First-principles data

According to DFT (r2SCAN), InIr<sub>3</sub>Te<sub>5</sub> [P2/m] has a ρλ along the worst axis of 135 ×10⁻¹⁶ Ω m².
According to r²SCAN+rVV10, YICl [C2/m] has a magnitude of the Y spin magnetic moment with spin-orbit coupling of 0.35 μB.
According to DFT (r2SCAN), ScAuAs<sub>2</sub> [P4/nmm] has a theoretical VBM–CBM gap of 0.0 eV.
According to r²SCAN+D3(BJ)-ATM, the (010) surface of Ga5P2Sb3 [Imm2] (10.3 Å film) has a surface electron affinity of 4.3 eV.
At the HSE06+BSE level, AlB<sub>4</sub>N<sub>5</sub> [Imm2] shows a refractive index at 589 nm including excitonic effects of 2.155.
According to DFT (r2SCAN), LiScP2O7 [P21] has an elastic stiffness C46 of -11.8 GPa.
At the HISS level, the (100) surface of Mg<sub>6</sub>CuZn [I4/mmm] (4.4 Å thick) shows a theoretical VBM–CBM gap of 0.0 eV.
According to DFT (r2SCAN), Sc4Hf2Zr [Immm] has an E<sub>form</sub> of 0.0 eV/atom.